DFT results

Compound  Symmetry  Method  Result
Al2Au8Mg  P-1, no. 2  r²SCAN  minimum gold–aluminum bond distance d_min 2.57 Å; minimum magnesium–gold bond distance d_min 2.81 Å
MnPt2Zn  P4/mmm, no. 123  r²SCAN  minimum manganese–platinum bond distance d_min 2.69 Å; minimum platinum–zinc bond distance d_min 2.69 Å
Cs2PdSe4W  Fddd, no. 70  r2SCAN+rVV10  minimum tungsten–selenium bond distance d_min 2.36 Å; minimum palladium–selenium bond distance d_min 2.52 Å; minimum cesium–selenium bond distance d_min 3.55 Å
CuN4Pu2Sr  Cmcm, no. 63  r²SCAN  minimum copper–nitrogen bond distance d_min 1.95 Å; minimum plutonium–nitrogen bond distance d_min 2.24 Å; minimum strontium–nitrogen bond distance d_min 2.63 Å